Computed values

Formula, Space group, Method, Cell volume (Z = 2) [Å³]
Ba4Zr3O10 (barium zirconium oxide), No. 139, SevenNet-l3i5+D3(BJ) (machine-learned potential), 544.3